Computed values

| crystal | space group | case | functional | result | measured |
|---|---|---|---|---|---|
| Mg₂Ni₃N | R-3m | - | r²SCAN | resistivity times mean free path, ρλ (in the basal plane) 14.64 10⁻¹⁶ Ω m²; resistivity times mean free path, ρλ (along c) 8.252 10⁻¹⁶ Ω m²; Poisson's ratio (Hill average) 0.333; longitudinal speed of sound in a polycrystal 6.092 km/s; transverse speed of sound in a polycrystal 3.047 km/s; elastic Debye temperature 451.2 K | - |
| α-Ti | P63/mmc | +0.8% biaxial strain in the (0001) plane | r²SCAN | resistivity times mean free path, ρλ (in the basal plane) 12.79 10⁻¹⁶ Ω m²; resistivity times mean free path, ρλ (along c) 10.74 10⁻¹⁶ Ω m²; energy relative to the unstrained cell 1.503 meV/atom; mean in-plane stress, positive in tension 1.724 GPa | - |
| diplatinum silicide | I4/mmm | - | PBEsol | resistivity times mean free path, ρλ (in the basal plane) 17.46 10⁻¹⁶ Ω m²; resistivity times mean free path, ρλ (along c) 6.243 10⁻¹⁶ Ω m² | - |
| Y2Si | R-3m | - | r²SCAN | resistivity times mean free path, ρλ (in the basal plane) 24.64 10⁻¹⁶ Ω m²; resistivity times mean free path, ρλ (along c) 26.52 10⁻¹⁶ Ω m² | - |
| In | I4/mmm | +1% biaxial strain in the (001) plane | PBEsol | resistivity times mean free path, ρλ (in the basal plane) 6.871 10⁻¹⁶ Ω m²; resistivity times mean free path, ρλ (along c) 7.546 10⁻¹⁶ Ω m²; energy relative to the unstrained cell 0.493 meV/atom; mean in-plane stress, positive in tension 0.476 GPa | - |
| bcc tungsten | - | -3% biaxial strain in the (001) plane, other dimensions held | PBEsol | resistivity times mean free path, ρλ (in the basal plane) 6.780 10⁻¹⁶ Ω m²; resistivity times mean free path, ρλ (along c) 7.082 10⁻¹⁶ Ω m²; energy relative to the unstrained cell 72.53 meV/atom; mean in-plane stress, positive in tension -26.76 GPa | - |
| CsCl-type YZn | - | +2% biaxial strain in the (001) plane | PBEsol | resistivity times mean free path, ρλ (in the basal plane) 10.83 10⁻¹⁶ Ω m²; resistivity times mean free path, ρλ (along c) 12.96 10⁻¹⁶ Ω m²; energy relative to the unstrained cell 5.218 meV/atom; mean in-plane stress, positive in tension 1.901 GPa | - |
| NbRuN | P4/nmm | - | PBEsol | resistivity times mean free path, ρλ (in the basal plane) 6.042 10⁻¹⁶ Ω m²; resistivity times mean free path, ρλ (along c) 26.40 10⁻¹⁶ Ω m²; Poisson's ratio (Hill average) 0.285; longitudinal speed of sound in a polycrystal 7.249 km/s; transverse speed of sound in a polycrystal 3.976 km/s; elastic Debye temperature 580.3 K | - |
| HfNbC₂ | R-3m | on the lattice of HfZrC2 | PBEsol | resistivity times mean free path, ρλ (in the basal plane) 11.41 10⁻¹⁶ Ω m²; resistivity times mean free path, ρλ (along c) 10.11 10⁻¹⁶ Ω m² | - |
| B2 ruthenium aluminide | - | -1.5% biaxial strain in the (111) plane | PBEsol | resistivity times mean free path, ρλ (in the basal plane) 5.353 10⁻¹⁶ Ω m²; resistivity times mean free path, ρλ (along c) 5.533 10⁻¹⁶ Ω m²; energy relative to the unstrained cell 8.448 meV/atom; mean in-plane stress, positive in tension -7.031 GPa | - |
| WMoC | I-4m2 | - | PBEsol | resistivity times mean free path, ρλ (in the basal plane) 11.24 10⁻¹⁶ Ω m²; resistivity times mean free path, ρλ (along c) 12.04 10⁻¹⁶ Ω m²; Poisson's ratio (Hill average) 0.249; longitudinal speed of sound in a polycrystal 6.567 km/s; transverse speed of sound in a polycrystal 3.798 km/s; elastic Debye temperature 546.2 K | - |
| AgCuAl₂ | P3m1 | - | r²SCAN | resistivity times mean free path, ρλ (in the basal plane) 11.34 10⁻¹⁶ Ω m²; resistivity times mean free path, ρλ (along c) 12.68 10⁻¹⁶ Ω m²; Poisson's ratio (Hill average) 0.361; longitudinal speed of sound in a polycrystal 4.961 km/s; transverse speed of sound in a polycrystal 2.314 km/s; elastic Debye temperature 314.0 K | - |
| γ-TiAl | P4/mmm | +1.5% biaxial strain in the (001) plane | r²SCAN | resistivity times mean free path, ρλ (in the basal plane) 8.487 10⁻¹⁶ Ω m²; resistivity times mean free path, ρλ (along c) 10.74 10⁻¹⁶ Ω m²; energy relative to the unstrained cell 4.454 meV/atom; mean in-plane stress, positive in tension 2.803 GPa | - |
| rock-salt NbC | Fm-3m | +1.6% biaxial strain in the (001) plane | PBEsol | resistivity times mean free path, ρλ (in the basal plane) 7.242 10⁻¹⁶ Ω m²; resistivity times mean free path, ρλ (along c) 7.154 10⁻¹⁶ Ω m²; energy relative to the unstrained cell 12.55 meV/atom; mean in-plane stress, positive in tension 11.08 GPa | - |
| hcp cadmium | P6₃/mmc | - | PBE | resistivity times mean free path, ρλ (in the basal plane) 10.43 10⁻¹⁶ Ω m²; resistivity times mean free path, ρλ (along c) 10.66 10⁻¹⁶ Ω m² | - |
| TiCoCuAl | P4mm | - | PW91 | resistivity times mean free path, ρλ (in the basal plane) 9.695 10⁻¹⁶ Ω m²; resistivity times mean free path, ρλ (along c) 15.56 10⁻¹⁶ Ω m² | - |
| hcp magnesium | - | - | PBEsol | resistivity times mean free path, ρλ (in the basal plane) 9.651 10⁻¹⁶ Ω m²; resistivity times mean free path, ρλ (along c) 8.705 10⁻¹⁶ Ω m²; Poisson's ratio (Hill average) 0.273; longitudinal speed of sound in a polycrystal 5.985 km/s; transverse speed of sound in a polycrystal 3.346 km/s; elastic Debye temperature 392.6 K | Poisson's ratio = 0.29 (>99% pure), longitudinal speed of sound = 5.77 km/s (ultrasonic), transverse speed of sound = 3170 m/s, Debye temperature = 400 K (calorimetric, low-temperature limit) |
| Ti₂Mo | P-3m1 | - | PBEsol | resistivity times mean free path, ρλ (in the basal plane) 11.40 10⁻¹⁶ Ω m²; resistivity times mean free path, ρλ (along c) 5.027 10⁻¹⁶ Ω m² | - |
| InAuPdSn | P3m1 | - | r²SCAN | resistivity times mean free path, ρλ (in the basal plane) 8.593 10⁻¹⁶ Ω m²; resistivity times mean free path, ρλ (along c) 12.30 10⁻¹⁶ Ω m² | - |
| WGeC2 | P3m1 | - | r²SCAN | resistivity times mean free path, ρλ (in the basal plane) 18.06 10⁻¹⁶ Ω m²; resistivity times mean free path, ρλ (along c) 21.87 10⁻¹⁶ Ω m² | - |
| TaNbCN | P3m1 | - | PBEsol | resistivity times mean free path, ρλ (in the basal plane) 13.06 10⁻¹⁶ Ω m²; resistivity times mean free path, ρλ (along c) 8.448 10⁻¹⁶ Ω m² | - |
| hcp Hf | P63/mmc | +2% biaxial strain in the (0001) plane | PBEsol | resistivity times mean free path, ρλ (in the basal plane) 13.92 10⁻¹⁶ Ω m²; resistivity times mean free path, ρλ (along c) 12.29 10⁻¹⁶ Ω m²; energy relative to the unstrained cell 11.24 meV/atom; mean in-plane stress, positive in tension 4.055 GPa | - |
| WVC₂ | P-4m2 | - | r²SCAN | resistivity times mean free path, ρλ (in the basal plane) 9.399 10⁻¹⁶ Ω m²; resistivity times mean free path, ρλ (along c) 9.471 10⁻¹⁶ Ω m² | - |
| InAuPdAg | P3m1 | - | r²SCAN | resistivity times mean free path, ρλ (in the basal plane) 13.31 10⁻¹⁶ Ω m²; resistivity times mean free path, ρλ (along c) 13.64 10⁻¹⁶ Ω m² | - |
| B2 MgLa | Pm-3m | -2% uniaxial strain along [001] | PBEsol | resistivity times mean free path, ρλ (in the basal plane) 14.20 10⁻¹⁶ Ω m²; resistivity times mean free path, ρλ (along c) 14.08 10⁻¹⁶ Ω m²; energy relative to the unstrained cell 0.772 meV/atom; uniaxial stress, positive in tension -0.452 GPa | - |
| fluorite-type lanthanum dihydride | - | +1% biaxial strain in the (001) plane, other dimensions held | r²SCAN | resistivity times mean free path, ρλ (in the basal plane) 17.73 10⁻¹⁶ Ω m²; resistivity times mean free path, ρλ (along c) 17.33 10⁻¹⁶ Ω m²; energy relative to the unstrained cell 1.360 meV/atom; mean in-plane stress, positive in tension 1.393 GPa | - |
| ordered Ta₀.₅Nb₀.₅Ag | P4/mmm | - | PBEsol | resistivity times mean free path, ρλ (in the basal plane) 5.410 10⁻¹⁶ Ω m²; resistivity times mean free path, ρλ (along c) 13.39 10⁻¹⁶ Ω m²; Poisson's ratio (Hill average) 0.392; longitudinal speed of sound in a polycrystal 4.319 km/s; transverse speed of sound in a polycrystal 1.820 km/s; elastic Debye temperature 239.0 K | - |
| NiCuAl₃ | P3m1 | - | PBEsol | resistivity times mean free path, ρλ (in the basal plane) 13.17 10⁻¹⁶ Ω m²; resistivity times mean free path, ρλ (along c) 18.00 10⁻¹⁶ Ω m²; Poisson's ratio (Hill average) 0.225; longitudinal speed of sound in a polycrystal 7.142 km/s; transverse speed of sound in a polycrystal 4.256 km/s; elastic Debye temperature 582.8 K | - |
| HfWC₂ | P-3m1 | on the lattice of HfTaC2 | r²SCAN | resistivity times mean free path, ρλ (in the basal plane) 15.66 10⁻¹⁶ Ω m²; resistivity times mean free path, ρλ (along c) 16.03 10⁻¹⁶ Ω m² | - |
| fcc copper | - | +0.8% biaxial strain in the (001) plane | r²SCAN | resistivity times mean free path, ρλ (in the basal plane) 6.576 10⁻¹⁶ Ω m²; resistivity times mean free path, ρλ (along c) 6.630 10⁻¹⁶ Ω m²; energy relative to the unstrained cell 0.409 meV/atom; mean in-plane stress, positive in tension 0.858 GPa | - |
| rocksalt hafnium nitride | Fm-3m | +2% uniaxial strain along [001] | r²SCAN | resistivity times mean free path, ρλ (in the basal plane) 6.529 10⁻¹⁶ Ω m²; resistivity times mean free path, ρλ (along c) 6.952 10⁻¹⁶ Ω m²; energy relative to the unstrained cell 7.459 meV/atom; uniaxial stress, positive in tension 10.11 GPa | - |
| hexagonal close-packed sodium | - | - | PBE | resistivity times mean free path, ρλ (in the basal plane) 13.93 10⁻¹⁶ Ω m²; resistivity times mean free path, ρλ (along c) 13.87 10⁻¹⁶ Ω m²; energy relative to the bcc structure -0.29 meV/atom | - |